Simulation summary

1. D022 TiAl$_3$: PBE+SOC unit cell volume 127.4 Å³, number of formula units Z 2
2. Nb3WCN3 [P3m1, No. 156]: r2SCAN unit cell volume (8 atoms) 86.21 Å³, volume per atom 10.78 Å³
3. cubic BaTiO$_3$: PBE+U unit cell volume 65.32 Å³, number of formula units Z 1
4. Ga7P3N2Sb2 [R3m]: PBEsol unit cell volume (hexagonal axes, 42 atoms) 823.6 Å³